{"formula": "Co4FeRe3", "sg": "I4/mmm", "xc": "r²SCAN", "remark": "doubtful", "ΔH_f [eV per atom]": 0.17}
{"formula": "Mn6GePo4", "sg": "I4/mmm", "xc": "r²SCANh", "band gap calculated with the r2SCANh hybrid functional [eV]": 1.12, "difference between the direct and fundamental band gaps (r2SCANh) [eV]": 0.17}